Simulation summary

C on O's site in coesite (SiO2) in C2/c (site 8f at 0.23 0.35 0.67) was studied in r2SCAN with HSE06 band edges (remark: further charges may be stable), where its unpaired electrons (charge +2) equals 0.00, its unpaired electrons (charge +1) equals 1, its unpaired electrons (charge 0) equals 2 and its unpaired electrons (charge -2) equals 0.00.

Within r2SCAN with HSE06 band edges, N substituting for O in ZnAl10O16 in R3m, No. 160 (9b (0.15, 0.85, 0.27)) (remark: further charges may be stable) is found to have a unpaired electrons (charge 0) of 1 and a unpaired electrons (charge -1) of 0.00.

Sn substituting for In in Cu2InAlTe4 in I-4, No. 82 was studied in r2SCAN+rVV10 with HSE06 band edges, where its unpaired electrons (charge +1) equals 0.00, its unpaired electrons (charge 0) equals 1 and its unpaired electrons (charge -1) equals 0.00.

F on S's site in NaCuTiS3 in Pnma (site 4c at 0.09 0.25 0.57) was studied in r2SCAN with HSE06 band edges, where its unpaired electrons (charge +1) equals 0.00 and its unpaired electrons (charge 0) equals 1.

Zn on the Ge site in kesterite-type Cu2ZnGeTe4 was studied in r2SCAN+rVV10 with HSE06 band edges (remark: further charges may be stable), where its unpaired electrons (charge 0) equals 0.00, its unpaired electrons (charge -1) equals 1 and its unpaired electrons (charge -2) equals 0.00.

Within r2SCAN with HSE06 band edges, a Sc vacancy in monoclinic scandia (crystallographic site 4i, (x, y, z) = (0.19, 0, 0.14)) (remark: further charges may be stable) is found to have a unpaired electrons (charge +3) of 0.00, a unpaired electrons (charge +1) of 0.00, a unpaired electrons (charge -2) of 1 and a unpaired electrons (charge -3) of 0.00.

A Sb self-interstitial in Ga3AlSb4 in P-43m, No. 215 was studied in r2SCAN+rVV10 with HSE06 band edges, where its unpaired electrons (charge +1) equals 0.00, its unpaired electrons (charge 0) equals 1 and its unpaired electrons (charge -1) equals 0.00.

Within r2SCAN with HSE06 band edges, N on Si's site in diamond cubic Si in Fd-3m (remark: further charges may be stable) is found to have a unpaired electrons (charge 0) of 1 and a unpaired electrons (charge -1) of 0.00.

An O vacancy in Ca4AsPO in I4mm, No. 107 was studied in r2SCAN with HSE06 band edges (remark: further charges may be stable), where its unpaired electrons (charge +2) equals 0.00, its unpaired electrons (charge +1) equals 1 and its unpaired electrons (charge 0) equals 0.00.

Y substituting for Ca in CaCo2O4 in Pnma, No. 62 was studied in r2SCAN with HSE06 band edges (remark: further charges may be stable), where its unpaired electrons (charge +1) equals 0.00 and its unpaired electrons (charge 0) equals 1.

Within r2SCAN with HSE06 band edges, interstitial Ru in rhombohedral BaTiO3 in R3m (remark: further charges may be stable) is found to have a unpaired electrons (charge +4) of 4, a unpaired electrons (charge +3) of 3, a unpaired electrons (charge +2) of 2, a unpaired electrons (charge +1) of 1 and a unpaired electrons (charge 0) of 0.00.

Within r2SCAN+rVV10 with HSE06 band edges, a Ba vacancy in BaIn2Se4 in Fddd, No. 70 (8b (0.12, 0.12, 0.62)) is found to have a unpaired electrons (charge +2) of 0.00, a unpaired electrons (charge 0) of 0.00, a unpaired electrons (charge -1) of 1 and a unpaired electrons (charge -2) of 0.00.

Within r2SCAN+rVV10 with HSE06 band edges, Mg substituting for In in Ba4In2Te2Se5 in P4/mbm, No. 127 (remark: further charges may be stable) is found to have a unpaired electrons (charge 0) of 1 and a unpaired electrons (charge -1) of 0.00.

Mg substituting for Cu in P-copper(I) tetrathiomolybdate was studied in r2SCAN+rVV10 with HSE06 band edges (remark: further charges may be stable), where its unpaired electrons (charge +1) equals 0.00 and its unpaired electrons (charge 0) equals 1.

Within r2SCAN+rVV10 with HSE06 band edges, a Mg vacancy in Mg2CdTe3 in Cc, No. 9 (Wyckoff position 4a (0, 0.08, 0)) (remark: further charges may be stable) is found to have a unpaired electrons (charge +2) of 0.00, a unpaired electrons (charge -1) of 1 and a unpaired electrons (charge -2) of 0.00.

B on the N site in β-lithium nitridoborate (Wyckoff position 4e at (0.07, 0.56, 0.78)) was studied in r2SCAN with HSE06 band edges, where its unpaired electrons (charge +2) equals 0.00, its unpaired electrons (charge +1) equals 1, its unpaired electrons (charge 0) equals 2, its unpaired electrons (charge -1) equals 1 and its unpaired electrons (charge -2) equals 0.00.

A Ba vacancy in BaAl4S7 in Pmn21, No. 31 was studied in r2SCAN with HSE06 band edges (remark: further charges may be stable), where its unpaired electrons (charge +2) equals 0.00, its unpaired electrons (charge -1) equals 1 and its unpaired electrons (charge -2) equals 0.00.

Within r2SCAN with HSE06 band edges, Mg vacancy in Mg2B24C in P-4n2 (site 2c at 0 0.5 0.25) (remark: further charges may be stable) is found to have a unpaired electrons (charge -1) of 1 and a unpaired electrons (charge -2) of 0.00.

Within r2SCAN+rVV10 with HSE06 band edges, interstitial S in Rb2AgNbS4 in Fddd (remark: further charges may be stable) is found to have a unpaired electrons (charge +1) of 1 and a unpaired electrons (charge 0) of 0.00.

A Se vacancy in chalcopyrite silver aluminium selenide in I-42d, No. 122 was studied in r2SCAN with HSE06 band edges, where its unpaired electrons (charge +2) equals 0.00, its unpaired electrons (charge 0) equals 0.00 and its unpaired electrons (charge -1) equals 1.

An O vacancy in PZT 20/80 in Cmm2, No. 35 (2b (0, 0.5, 0.89)) was studied in r2SCAN with HSE06 band edges (remark: further charges may be stable), where its unpaired electrons (charge +2) equals 0.00, its unpaired electrons (charge +1) equals 1 and its unpaired electrons (charge 0) equals 0.00.

Within r2SCAN+rVV10 with HSE06 band edges, O vacancy in PtO2N2 in R-3m is found to have a unpaired electrons (charge 0) of 0.00, a unpaired electrons (charge -1) of 1 and a unpaired electrons (charge -2) of 2.

A Mg self-interstitial in Mg4CdS5 in I-4m2, No. 119 was studied in r2SCAN with HSE06 band edges (remark: further charges may be stable), where its unpaired electrons (charge +2) equals 0.00 and its unpaired electrons (charge +1) equals 1.

Within r2SCAN+rVV10 with HSE06 band edges, C on O's site in Bi6WO12 in R-3 (site 18f at 0.04 0.17 0.88) (remark: further charges may be stable) is found to have a unpaired electrons (charge +4) of 0.00, a unpaired electrons (charge +3) of 1, a unpaired electrons (charge +2) of 0.00 and a unpaired electrons (charge -2) of 0.00.